Simulation summary

With the study of a defect (r²SCAN+rVV10, against HSE06's band edges), we obtain for Sn-site Al in SnBeN2 in Pna21 a defect formation energy E_f (E_F at midgap, most favorable chemical potentials) of 1.10 eV.

Calculations on Pd6GeBi2 in Immm with DFT (r2SCAN) yield a DOS at E_F with SOC of 0.34 per eV per atom.

Calculations on MnSrBaSe3 in Pnma (at T = 600 K) with r²SCAN+rVV10 yield a κ_L along a in a single 100 nm grain of 0.55 W m-1 K-1, a κ_L along b in a single 100 nm grain of 1.0 W m-1 K-1 and an intragranular κ_lat along the c axis (grain size 100 nm) of 0.59 W m-1 K-1.

Calculations on Na2In(CO3)(PO4) in P21/m with DFT (r2SCAN) yield a distance between the nearest carbon and oxygen atoms of 1.25 angstrom, a distance between the nearest phosphorus and oxygen atoms of 1.53 angstrom, a distance between the nearest indium and oxygen atoms of 2.12 angstrom and a distance between the nearest sodium and oxygen atoms of 2.24 angstrom.

With r²SCAN+rVV10, we obtain for NaTl2RhCl6 in Fm-3m a formation energy relative to the convex hull of 27 meV atom⁻¹, a cohesive energy per atom of 3.24 eV atom⁻¹, a crystal density of 5.04 g/cm³ and an E_form (SOC) of -1.250 eV atom⁻¹.

Calculations on holes in Mg6SeS5 in C2/m with r²SCAN+SOC yield a thermoelectric power (TEP) at 600 K with doping of 1e+18 per cubic centimetre of 717 μV/K, a thermoelectric power (TEP) at 600 K with doping of 1e+19 per cubic centimetre of 519 μV/K, a thermoelectric power (TEP) at 600 K with doping of 1e+20 per cubic centimetre of 325 μV/K and a thermoelectric power (TEP) at 600 K with doping of 1e+21 per cubic centimetre of 151 μV/K.

Calculations on InPt6Mo in P4/mmm with DFT (r2SCAN) yield an Im ε_inter at ħω = 3 eV of 20 and an Im ε_inter at ħω = 5 eV of 6.4.

With DFT (PBEsol), we obtain for Ga2In2AsSb3 in R-3m (-1.5% axial strain in the [0001] direction) (remark: doubtful) an average DOS within approximately ±0.2 eV of the Fermi level of 0.582 states/eV per atom.

With SevenNet-0 (machine-learned potential), we obtain for Bi4AgPd3Sr2 in P-4m2 a formation energy per atom of -0.55 eV atom⁻¹.

Calculations on Pt3HfMg2 in P4/mmm with MACE-MPA-0 (machine-learned potential) yield a single-crystal elastic constant C44 of 56.68 GPa and a Hill-averaged Poisson ratio of 0.368.

Calculations on AlZn2La6 in Immm with DFT (r2SCAN) yield a mean Bader effective charge Q_B of La of 0.71 e, a mean Bader effective charge Q_B of Zn of -1.24 e and a mean Bader effective charge Q_B of Al of -1.77 e.

With DFT (r2SCAN), we obtain for AgBiMo4O14 in I4 a mean Bader effective charge Q_B of Ag of 0.83 e, a mean Bader effective charge Q_B of Bi of 2.22 e, a mean Bader effective charge Q_B of Mo of 2.72 e and a mean Bader effective charge Q_B of O of -1.00 e.